DFT results

Within r²SCAN, BaIr2In5 in Immm is found to have a unit cell volume (Z = 2) of 390.1 Å³.

Within r²SCAN, BiGaGe<sub>10</sub>O<sub>24</sub> in Cmm2 is found to have a unit cell volume (Z = 2) of 698.4 Å³.

Within r²SCAN, YRh<sub>3</sub>Tl<sub>2</sub> intermetallic in P-3m1 is found to have a unit-cell volume of 108.6 Å³ and a number of formula units Z of 1.

Within MACE-MPA-0 (machine-learned potential), the scandium aluminum nitride Sc<sub>9</sub>Al<sub>3</sub>N<sub>2</sub> in P-3m1 is found to have a cell volume of 262.7 Å³ and a number of atoms in the cell of 14.

scheelite-type YVO4 in I41/a was studied in HSE, where its conventional cell volume (Z = 4) equals 281.9 Å³ and its volume per atom equals 11.75 Å³.

Be<sub>2</sub>SSe<sub>3</sub>Zn<sub>2</sub> in Cm was studied in PET-MAD-S 1.6+D3(BJ) (machine-learned potential), where its volume of the unit cell equals 298.8 Å³, its number of formula units Z equals 2 and its volume per atom equals 18.68 Å³.

Ag<sub>2</sub>GeS<sub>4</sub>Sb in Pmn2<sub>1</sub> was studied in r2SCAN+D3(BJ)-ATM, where its conventional cell volume equals 352.5 Å³ and its number of formula units Z equals 2.

Cl<sub>2</sub>Lu<sub>2</sub>Sb in P-3m1 was studied in r2SCAN+rVV10, where its unit-cell volume equals 130.6 Å³ and its number of formula units Z equals 1.

Within GFN1-xTB (tight binding), SnSi4Ge4C in Cm is found to have a unit cell volume (20 atoms) of 413.7 Å³.

Cu<sub>2</sub>HgS<sub>4</sub>Si in Pc was studied in HSE, where its unit cell volume (Z = 2) equals 313.8 Å³.

Within DFT-LDA, hexagonal Ge2Sb2Te5 in P-3m1 is found to have a cell volume (Z = 1) of 252.5 Å³ and a volume per atom of 28.06 Å³.

Within PET-OMAD-S (machine-learned potential), the aluminum gallium antimonide Al<sub>3</sub>GaSb<sub>4</sub> in P-43m is found to have a cell volume V of 232.0 Å³ and a number of atoms in the cell of 8.